We ran DFT-r2SCAN on a substitutional gallium impurity at the silicon site (Ga<sub>Si</sub>) (5-fold site) in thorium iridium silicide ThIrSi<sub>3</sub> [I4mm, no. 107] (doped with 6.67% gallium, biaxially strained by -2% in the ordered crystal's own (001) plane) and found that its electronic density of states near the Fermi level (within about 0.4 eV) is 0.348 states/eV per atom. When a bismuth antisite on the indium site (Bi<sub>In</sub>) in bismuth indium oxide BiInO<sub>3</sub> [Pna2<sub>1</sub>, no. 33] is calculated with r²SCAN with HSE06 band edges (remark: further charges may be stable), the 300 K emission peak width (FWHM) for capture of a CBM electron by the +2 charge state is 0.66 eV. When TiNbVW [F-43m] (at 3 GPa) is calculated with DFT-PBEsol, the frequency of the lowest Γ-point optical mode (negative values denote imaginary frequencies) is 171.9 1/cm. When the (112) facet of Ti-Mn-In-Al compound Ti<sub>4</sub>MnIn<sub>2</sub>Al [P4/mmm, no. 123] is calculated with DFT-r2SCAN, the E<sub>vac</sub> − E<sub>F</sub> is 4.25 eV. When WO2(SeO3) [P21/m] is calculated with r²SCAN+D4, the density is 5.83 g/cm^3 and the energy above the convex hull of competing phases is 37 meV atom⁻¹. When La3IrIn5 [P-62m] is calculated with DFT-r2SCAN, the average volume per atom is 26.8 Å^3/atom. We ran r²SCAN + SOC on YSb<sub>3</sub>S<sub>6</sub> [P2<sub>1</sub>/m, no. 11] (remark: The undoped crystal's own electrons and holes change the coefficient by 10 μV/K or more up to 10¹⁸ per cm³ at 900 K, and the second set's often at heavier doping and lower temperature too. Those values hang on the gap, and on giving electrons and holes the same relaxation time. r2SCAN usually makes a gap too narrow. HSE06 gives these bands a gap of 1.49 eV) and found that its intrinsic Seebeck coefficient along the direction of highest electrical conductivity at 600 K is -317 μV/K, its intrinsic Seebeck coefficient along the direction of highest electrical conductivity at 900 K is -192 μV/K, its intrinsic thermopower along the second most conductive direction at 600 K is -520 μV/K, its intrinsic thermopower along the second most conductive direction at 900 K is -400 μV/K, its S (undoped, third-best conducting axis, 600 K) is 427 μV/K and its S (undoped, third-best conducting axis, 900 K) is 298 μV/K. We ran DFT-HSE06 on the zinc manganese bromide ZnMnBr<sub>4</sub> [R-3m, no. 166] and found that its computed energy gap is 4.25 eV. We ran optB86b-vdW on the tungsten silicide W<sub>2</sub>Si [I4/mcm, no. 140] and found that its electronic density of states near the Fermi level (within about 0.2 eV) is 0.600 states/eV per atom. When C<sub>12</sub>H<sub>16</sub>Br<sub>2</sub>CuN<sub>8</sub> [C2/c, no. 15] is calculated with r²SCAN+rVV10 shifted to the HSE06 gap, the direct absorption onset at α = 1 μm⁻¹ is 4.34 eV, the computed absorption onset relative to the band gap is 0.34 eV, the direct absorption onset at α = 10 μm⁻¹ is 6.50 eV, the linear absorption coefficient (direct transitions, 589 nm) is 0.00 per μm and the photovoltaic efficiency limit of a 0.5 μm film from direct optical transitions is 0.0 %. We ran r²SCAN+rVV10 on the tetragonal MoO<sub>2</sub>(101)/cubic GaP(110) interface and found that its smallest cross-interface atomic separation is 1.67 Å and its dipole potential step across the interface is -1.01 eV. When the Sc-Mg-In compound Sc<sub>3</sub>Mg<sub>2</sub>In [P-3m1, no. 164] is calculated with DFT-r2SCAN, the density of states at the Fermi energy is 0.78 per eV per atom. When the Ni-Al compound NiAl<sub>5</sub> [I4/mcm, no. 140] is calculated with DFT-r2SCAN, the shear modulus of elasticity is 60 GPa and the elastic modulus is 150 GPa. When Ca<sub>2</sub>Ag<sub>3</sub>AsO<sub>6</sub> [C2/m, no. 12] is calculated with r²SCAN + SOC, the intrinsic σ/τ along the most conductive axis at 900 K is 0.0028 ×10¹⁸ per Ω m s, the undoped σ/τ along the second-best conducting axis at 900 K is 0.0013 ×10¹⁸ per Ω m s and the undoped conductivity-to-relaxation-time ratio in the third most conductive principal direction at 900 K is 0.0011 ×10¹⁸ per Ω m s. When the (110) facet of full-Heusler Ru<sub>2</sub>TiSi (top layer Ru<sub>2</sub>TiSi, then Ru<sub>2</sub>TiSi, from the bulk band edges) is calculated with DFT-r2SCAN, the VBM depth below vacuum is 3.98 eV. We ran DFT-r2SCAN on BaSiF<sub>6</sub> [R-3m, no. 166] and found that its minimum Si–F interatomic distance is 1.69 Å and its minimum Ba–F interatomic distance is 2.79 Å. When C12H14N4O5 [P-1] is calculated with r²SCAN+rVV10, the n(N 2p) per atom summed over filled states is 3.7 and the centroid of the occupied N 2p PDOS (E<sub>VBM</sub> = 0) is -5.29 eV. When the lanthanum yttrium phosphide LaY<sub>2</sub>P<sub>3</sub> [P-3m1, no. 164] is calculated with DFT-r2SCAN, the plasma frequency is 1.15 eV, the RMS Fermi velocity is 4.48 ×10⁵ m/s and the electrical resistivity times electron MFP is 173 ×10⁻¹⁶ Ω m². When WMoIr2Ni4 [Amm2] is calculated with DFT-r2SCAN, the average volume per atom is 12.7 Å^3/atom. When a native germanium interstitial (Ge<sub>i</sub>) in Ge(SO<sub>3</sub>)<sub>2</sub> [P2<sub>1</sub>/c, no. 14] is calculated with DFT-HSE06 (remark: further charges may be stable), the (2+/0) charge transition level above the VBM is 3.13 eV and the (2+/0) charge transition level below the CBM is 1.94 eV. We ran DFT-r2SCAN on the cobalt germanide Co<sub>3</sub>Ge<sub>4</sub> [Pnma, no. 62] and found that its average QTAIM atomic volume of Co is 12.0 Å3 and its average QTAIM atomic volume of Ge is 14.6 Å3. We ran r²SCAN+rVV10 on the cadmium palladium chloride CdPdCl<sub>4</sub> [P2<sub>1</sub>/c, no. 14] and found that its formation energy per atom is -1.03 eV/atom. When the potassium silver titanium fluoride KAgTiF<sub>6</sub> [P312, no. 149] (using the KAgZrF<sub>6</sub> cell parameters) is calculated with DFT-r2SCAN, the frequency of the lowest Γ-point optical mode (negative values denote imaginary frequencies) is 32.58 1/cm, the mean clamped-ion dielectric constant is 2.141, the n<sub>avg</sub> (long-wavelength limit, mean over directions) is 1.463 and the refractive index difference n<sub>e</sub> − n<sub>o</sub> is -0.101. When a substitutional yttrium impurity at the neptunium site (Y<sub>Np</sub>) in neptunium hydride NpH<sub>3</sub> [P-3m1, no. 164] (1 in every 12 substituted) is calculated with DFT-PBEsol, the ΔE<sub>sub</sub> is -2.08 eV.